## MnFe3Co2Ni2 (#21)
MEAM (force field) results
unit cell volume (16 atoms): 183.8 Å³
volume per atom: 11.49 Å³